Computed values

ZrCrN2 [No. 123]
functional: DFT-r2SCAN
remark: another spin order may be lower
total magnetic moment: 3.10 μB per formula unit

BaYb2Lu2O6 [Cmcm]
functional: DFT-r2SCAN
total magnetic moment: 0.00 μB per formula unit

Ca3SnTe4 [No. 63]
functional: r2SCAN+rVV10
total magnetic moment: 0.00 μB per formula unit

CsCoO3 [No. 194]
functional: r2SCAN+U
remark: the magnetic order is undecided
total magnetic moment: 2.0 μB per formula unit

IrCo4 [No. 12]
functional: mBEEF
remark: another spin order may be lower
total magnetic moment: 7.99 μB per formula unit

YHf2Ga9 [No. 123]
functional: DFT-r2SCAN
total magnetic moment: 0.00 μB per formula unit

In4Ti3Br12 [No. 8]
functional: r2SCAN+U+rVV10
total magnetic moment: 0.00 μB per formula unit

Ca2AuP [No. 11]
functional: DFT-HSE06
total magnetic moment: 0.00 μB per formula unit

Cs2Cr2Cl5F [Cc]
functional: r2SCAN+U
total magnetic moment: 0.00 μB per formula unit

CsMnAs [No. 129]
functional: r2SCAN+rVV10
total magnetic moment: 0.00 μB per formula unit

Cs2PdI2Br4 [No. 44]
functional: HSEsol
total magnetic moment: 0.00 μB per formula unit

Sr3Sn4As5 [No. 164]
functional: r2SCAN+rVV10
total magnetic moment: 0.00 μB per formula unit

Fe3Mo2S3 [Imm2]
functional: DFT-r2SCAN
remark: the magnetic order is undecided
total magnetic moment: 0.42 μB per formula unit

CuC2NH5I [C2/c]
functional: HSE06+D3
total magnetic moment: 0.00 μB per formula unit

Y31HfAg32 [No. 229]
functional: DFT-r2SCAN
total magnetic moment: 0.00 μB per formula unit

MnGe3Te4 [No. 166]
functional: DFT-PBEsol
remark: another spin order may be lower
total magnetic moment: 4.97 μB per formula unit

cubic Laves phase HfCr2
functional: DFT-PBEsol
total magnetic moment: 0.00 μB per formula unit

Tl2RhF6 [No. 225]
functional: DFT-r2SCAN
remark: another spin order may be lower
total magnetic moment: 1.00 μB per formula unit

tetragonal ZnF2
functional: DFT-HSE06
total magnetic moment: 0.00 μB per formula unit

CaMn2P2 [No. 164]
functional: DFT (LDA)
remark: other calculations of this phase find no net moment
total magnetic moment: 3.50 μB per formula unit

LuIn3 [No. 221]
functional: DFT-r2SCAN
total magnetic moment: 0.00 μB per formula unit

La2Cu2In [No. 127]
functional: DFT-PBEsol
total magnetic moment: 0.00 μB per formula unit

InGaSeS2 [No. 36]
functional: HSE06+D3
total magnetic moment: 0.00 μB per formula unit

Co3InN [Pm-3m]
functional: DFT-HSE06
total magnetic moment: 3.19 μB per formula unit